Within HSE06, orthorhombic Al2FeMnYC [Pmmm] (remark: doubtful) is found to have a unit-cell volume (Z = 1) of 90.17 Å³.

Within r2SCAN, KHgCl3 [Pm-3m] is found to have a unit-cell volume (5 atoms) of 146.2 Å³.

monoclinic BaK2S12O12 [P2/c] was studied in r2SCAN, where its conventional cell volume (Z = 2) equals 1095 Å³.

tetragonal Cs2Cd2SbBi [P4mm] was studied in PBEsol, where its unit cell volume equals 218.5 Å³ and its number of formula units Z equals 1.

Within r2SCAN+rVV10, monoclinic Pr2C2I [C2/c] is found to have a volume of the unit cell of 462.6 Å³ and a number of formula units Z of 4.

Within PBEsol, tetragonal CdLiCsTe2 [I-4m2] is found to have a unit cell volume of 325.8 Å³ and a number of formula units Z of 2.

Within MACE-MPA-0 (machine-learned potential), tetragonal Hf2AlRbO6 [P4/mmm] is found to have a unit cell volume (Z = 1) of 146.1 Å³.

rhombohedral BeSrO2 [R-3c] was studied in r2SCAN, where its unit cell volume (hexagonal axes) equals 940.3 Å³ and its number of formula units Z equals 18.

AgZnPS3O [P1] was studied in r2SCAN, where its conventional cell volume equals 142.1 Å³ and its number of formula units Z equals 1.

Within HSE06, CsCl-type strontium monotelluride is found to have a unit cell volume (Z = 1) of 67.30 Å³.

monoclinic Sc6TeSSe [Cm] was studied in PBEsol, where its cell volume V equals 368.9 Å³ and its number of formula units Z equals 2.

Within PBE, monoclinic Pb3SiO5 [P21] is found to have a volume of the unit cell (Z = 2) of 313.4 Å³.

InTi3C2 MAX phase was studied in r2SCAN, where its volume of the unit cell (12 atoms) equals 160.7 Å³.

Within PBEsol, orthorhombic CaHP [Pnma] is found to have a cell volume V (Z = 4) of 203.6 Å³.

cubic magnesium selenide [Pa-3] was studied in r2SCAN+rVV10, where its unit cell volume (Z = 8) equals 384.5 Å³.

Within rev-vdW-DF2, CdClI [P2/m] is found to have a unit-cell volume of 183.2 Å³ and a number of atoms in the cell of 6.

monoclinic ZnMgGe2O6 [Cm] was studied in MACE-MPA-0 (machine-learned potential), where its unit-cell volume equals 230.1 Å³, its number of formula units Z equals 2 and its volume per atom equals 11.50 Å³.

AuCu3-type Pd3Y was studied in r2SCAN0, where its cell volume V (4 atoms) equals 67.92 Å³.

Within HSE06, SnPb3Se3Te [R3m] is found to have a cell volume V (hexagonal axes) of 808.1 Å³ and a number of atoms in the cell of 24.

RbAuBr3 [C2/m] was studied in PBEsol, where its conventional cell volume equals 647.2 Å³, its number of formula units Z equals 4 and its volume per atom equals 32.36 Å³.

Hf2MnCo5B2 [P4/mbm] was studied in r2SCAN, where its cell volume equals 227.0 Å³, its number of formula units Z equals 2 and its volume per atom equals 11.35 Å³.

tetragonal Ta2Se8I [I422] was studied in PBEsol, where its volume of the conventional unit cell (Z = 4) equals 1136 Å³.

Within r2SCAN+rVV10, Rb4Cu7Se7 [C2221] is found to have a conventional cell volume (72 atoms) of 2192 Å³.

cubic Al3ScN4 [P-43m] was studied in LDA, where its volume of the conventional unit cell equals 88.37 Å³ and its number of atoms in the cell equals 8.

Within PET-MAD-S 1.6 (machine-learned potential), tetragonal SiGe5N8 [I-4] is found to have a volume of the conventional unit cell of 306.1 Å³ and a number of atoms in the cell of 28.

hexagonal NiCoP was studied in MACE-MPA-0 (machine-learned potential), where its unit cell volume (9 atoms) equals 97.24 Å³.

Within HSE06, thoreaulite (SnTa2O6) is found to have a unit cell volume of 467.7 Å³ and a number of atoms in the cell of 36.

Within PBEsol, monoclinic Be2Li3NaS4 [Cm] is found to have a cell volume V of 308.6 Å³ and a number of atoms in the cell of 20.

orthorhombic gallium orthoarsenate [Cmmm] was studied in r2SCAN, where its cell volume equals 114.5 Å³ and its number of atoms in the cell equals 12.

Within HSE06, hexagonal Hf6Sb2As [P-62m] is found to have a unit cell volume (9 atoms) of 187.8 Å³ and a volume per atom of 20.86 Å³.

Within MACE-MPA-0 (machine-learned potential), tetragonal GaIn8 [I4/mmm] (remark: doubtful: it relaxed to a cell whose proportions differ from the given one's by over 8%) is found to have a unit cell volume (18 atoms) of 472.1 Å³.

Within r2SCAN, monoclinic NpNi2Rb2S4 [C2/m] is found to have a unit cell volume of 419.4 Å³ and a number of atoms in the cell of 18.